First-principles data

Q: What does r²SCAN give for MgCoRhGa (space group F-43m, no. 216)?
A: The ε1 at 633 nm is -9.7 and the imaginary part of the dielectric function at 633 nm is 21.